According to PET-OMat-S+D3(BJ) (machine-learned potential), ordered GaTe₀.₅Se₀.₅ (P3m1, trigonal) has a unit cell volume (8 atoms) of 216.8 Å³.
At the PBEsol+D3(BJ) level, Ga1 In4 Sb5 (Imm2, orthorhombic) shows a cell volume V of 655.2 Å³, a number of formula units Z of 2 and a volume per atom of 32.76 Å³.
At the r2SCAN+U level, Ca1 Mn1 O6 Te1 (P6₃22, hexagonal) shows a cell volume (18 atoms) of 225.5 Å³.
At the r²SCAN level, Ga3 In2 O9 Y1 (P6₃cm, hexagonal) shows a volume of the conventional unit cell of 351.6 Å³, a number of formula units Z of 2 and a volume per atom of 11.72 Å³.
According to r²SCAN, As1 Na1 O5 Tc1 (Pna2₁, orthorhombic) has a unit cell volume (Z = 8) of 903.0 Å³.
At the GGA-PBEsol level, Ag1 Li2 Sn1 (Fm3̄m, cubic) shows a volume of the unit cell of 263.6 Å³ and a number of atoms in the cell of 16.
According to SevenNet-0 (machine-learned potential), Gd2B3C2 (Cmmm) has a conventional cell volume (Z = 2) of 174.7 Å³.
According to r2SCAN+rVV10, Re1 Ti1 W1 (I4mm, tetragonal) has a unit cell volume (Z = 2) of 91.56 Å³.
At the r²SCAN level, In5 Sn4 Sr2 (C2/m, monoclinic) shows a unit cell volume (Z = 2) of 648.1 Å³ and a volume per atom of 29.46 Å³.
According to LDA, wurtzite LiF (P63mc) has a conventional cell volume (Z = 2) of 38.65 Å³.
At the rigid-ion Morse (force field) level, strontium stannate (R3̄, rhombohedral) shows a unit cell volume (hexagonal axes, 30 atoms) of 445.4 Å³ and a volume per atom of 14.85 Å³.
According to r²SCAN, Cu1 Sc1 Y2 (Pnma, orthorhombic) has a unit cell volume of 402.4 Å³ and a number of atoms in the cell of 16.
At the r²SCAN level, Ca1 Cu3 Mn2 O12 Ru2 (Pn3̄, cubic) shows a cell volume of 392.0 Å³ and a number of atoms in the cell of 40.
According to r²SCAN, Ga1 Li2 S4 Tl1 (I4̄, tetragonal) has a unit-cell volume of 349.1 Å³, a number of formula units Z of 2 and a volume per atom of 21.82 Å³.
At the GGA-PBEsol level, As1 La2 Se1 (P4/mmm, tetragonal) shows a conventional cell volume (Z = 1) of 111.4 Å³.
According to LAK, Al1 B1 N2 (P4̄m2, tetragonal) has a unit cell volume of 64.84 Å³ and a number of atoms in the cell of 8.